Computed values

Calculations on Cs2Tl2PtSn2Te9 in Fmmm with r²SCAN+rVV10 yield a unit-cell volume of 2255 Å³ and a number of atoms in the cell of 64.
Calculations on AgCuF3 in Pnma with SevenNet-0 (machine-learned potential) yield a unit-cell volume (20 atoms) of 255.4 Å³.
With PET-MAD-S 1.6 (machine-learned potential), we obtain for Cs4H4S2TeSe in Cm a unit-cell volume (Z = 2) of 810.0 Å³ and a volume per atom of 33.75 Å³.
Calculations on Ca2FeCoO6 in Fm-3m with DFT-PBEsol yield a unit-cell volume (Z = 4) of 407.3 Å³ and a volume per atom of 10.18 Å³.
With DFT (LDA), we obtain for PtSn2 in P31m a unit-cell volume (9 atoms) of 195.5 Å³.
Calculations on B2 AuCd in Pm-3m with DFT (LDA) yield a unit-cell volume (Z = 1) of 35.39 Å³.
Calculations on Zr3C2N in P-3m1 with HSEsol+SOC yield a unit-cell volume (Z = 1) of 74.27 Å³.
Calculations on CaPd2Ge2 in P4/nmm with DFT (r2SCAN) yield a unit-cell volume of 187.7 Å³ and a number of formula units Z of 2.
Calculations on scheelite-type barium molybdate(VI) in I41/a with DFT (LDA) yield a unit-cell volume (24 atoms) of 377.9 Å³.
Calculations on VPd3Ni2Si2Ge in Pm with DFT-PBEsol yield a unit-cell volume of 119.3 Å³, a number of formula units Z of 1 and a volume per atom of 13.25 Å³.
With AM05, we obtain for Ba2Ca2P2O in I4/mmm a unit-cell volume of 351.6 Å³ and a number of formula units Z of 2.
Calculations on TmYH2Br4 in P-6m2 with r²SCAN+rVV10 yield a unit-cell volume of 172.6 Å³ and a number of formula units Z of 1.
Calculations on PuPb2 in I41/amd with DFT (r2SCAN) yield a unit-cell volume of 694.3 Å³ and a number of atoms in the cell of 24.
With DFT-PBEsol, we obtain for ScInO3 in R3c a unit-cell volume (hexagonal axes) of 365.9 Å³ and a number of atoms in the cell of 30.
With HSEsol, we obtain for Mg3CdTe4 in P-4m2 a unit-cell volume of 267.1 Å³ and a number of atoms in the cell of 8.
Calculations on HfZrCN in Pmma with DFT (r2SCAN) yield a unit-cell volume (8 atoms) of 98.27 Å³ and a volume per atom of 12.28 Å³.